Simulation summary

CdSnSeTe, sheet, +1% biaxial strain in its plane by r²SCAN (remark: doubtful) -> E_vac − E_CBM 4.55 eV
Na₂PtS₂ in No. 71 by PBEsol -> hole eff. mass (directional harmonic avg.) 1.089 mₑ
LuAg4 in I4/m by r²SCAN -> electronic density of states at the Fermi level N(EF) 0.32 per eV per atom
Ti₅TaAu₂ in No. 115 by PBEsol (remark: without LO-TO splitting) -> highest-frequency Γ mode without LO–TO splitting 333 cm^-1
ScInO₃ in No. 148, point defect Inᵢ, at the allowed chemical potentials that minimize its formation energy by r²SCAN with HSE06 band edges (remark: further charges may be stable) -> formation energy at the VBM for charge state +3 -5.74 eV, formation energy at the VBM for charge state +1 2.38 eV
Sc₄SnC₂Bi in No. 187 by r²SCAN -> electronic density of states at the Fermi level N(EF) 0.44 per eV per atom
Ta3SiC in Cmcm, (150) surface by r²SCAN -> surface energy σ 2.41 J/m2
WMnFeAl in F-43m, +1% biaxial strain in the (001) plane by PBEsol -> lowest optical-branch frequency at the BZ center (negative for an imaginary mode) 178.3 cm^-1